DFT results

the RPA on formation and cohesion (on PBE's orbitals) run on Co1 Ga1 Ru1 Ti1 (F-43m, #216) finished: cohesive energy in the random-phase approximation = 5.07 eV atom⁻¹, RPA formation energy = -0.62 eV atom⁻¹
the RPA on formation and cohesion (on PBEsol's orbitals) run on Al1 B1 Be1 (F-43m, #216) finished: cohesive energy in the random-phase approximation = 4.07 eV atom⁻¹, RPA formation energy = -0.10 eV atom⁻¹
the RPA on formation and cohesion (on r²SCAN's orbitals) run on Li5 Sn1 (Cmcm, #63) finished: cohesive energy in the random-phase approximation = 2.07 eV atom⁻¹
the RPA on formation and cohesion (on PBEsol's orbitals) run on Mn5Si3-type Ti5Si3 finished: cohesive energy in the random-phase approximation = 5.10 eV atom⁻¹
the RPA on formation and cohesion (on PBEsol's orbitals) run on KIO4 (I41/a) finished: cohesive energy in the random-phase approximation = 2.67 eV atom⁻¹
the RPA on formation and cohesion (on PBEsol's orbitals) run on In2 Mg1 Zr1 (I4/mmm, #139) finished: cohesive energy in the random-phase approximation = 3.27 eV atom⁻¹
the RPA on formation and cohesion (on PBEsol's orbitals) run on O6 Sr1 Ti1 Y2 (P2_1, #4) finished: cohesive energy in the random-phase approximation = 6.37 eV atom⁻¹
the RPA on formation and cohesion (on PBEsol's orbitals) run on KRh2As2 (I4/mmm) finished: cohesive energy in the random-phase approximation = 4.04 eV atom⁻¹
the RPA on formation and cohesion (on PBEsol's orbitals) run on C2 Ti1 V1 (Fd-3m, #227) finished: cohesive energy in the random-phase approximation = 6.54 eV atom⁻¹
the RPA on formation and cohesion (on PBEsol's orbitals) run on Na1 Pd4 Si4 (I422, #97) finished: cohesive energy in the random-phase approximation = 4.11 eV atom⁻¹, RPA formation energy = -0.49 eV atom⁻¹
the RPA on formation and cohesion (on PBEsol's orbitals) run on wurtz-stannite Cu2ZnSiS4 finished: cohesive energy in the random-phase approximation = 3.51 eV atom⁻¹, RPA formation energy = -0.69 eV atom⁻¹
the RPA on formation and cohesion (on PBEsol's orbitals) run on Ga1 H4 K1 (Pnma, #62) finished: cohesive energy in the random-phase approximation = 2.36 eV atom⁻¹, RPA formation energy = -0.21 eV atom⁻¹